DFT results

Zn2AgNi in P4/mmm; DFT (r2SCAN); electrons per atom (filled shells, Ni 3d) 9.1; band centre from the Fermi level (filled shells, Ni 3d) -1.93 eV; electrons per atom (filled shells, Ag 4d) 9.9; band centre from the Fermi level (filled shells, Ag 4d) -5.42 eV; electrons per atom (filled shells, Zn 3d) 10; band centre from the Fermi level (filled shells, Zn 3d) -7.63 eV
Bi4Pd3RhSr2 in P-4m2; r2SCAN+rVV10; electrons per atom (filled shells, Rh 4d) 8.6; band centre from the Fermi level (filled shells, Rh 4d) -2.01 eV; electrons per atom (filled shells, Pd 4d) 9.4; band centre from the Fermi level (filled shells, Pd 4d) -3.15 eV; electrons per atom (filled shells, Bi 6s) 1.8; band centre from the Fermi level (filled shells, Bi 6s) -11.34 eV
AlGa3Ag4La2 in P-4m2; DFT (r2SCAN); electrons per atom (filled shells, Ga 4s) 1.3; band centre from the Fermi level (filled shells, Ga 4s) -6.36 eV; electrons per atom (filled shells, Ga 4p) 2.4; band centre from the Fermi level (filled shells, Ga 4p) -2.28 eV; electrons per atom (filled shells, Al 3p) 2.2; band centre from the Fermi level (filled shells, Al 3p) -2.66 eV
W2AlGe3 in P4mm; DFT (r2SCAN); electrons per atom (filled shells, Ge 4p) 2.7; band centre from the Fermi level (filled shells, Ge 4p) -4.14 eV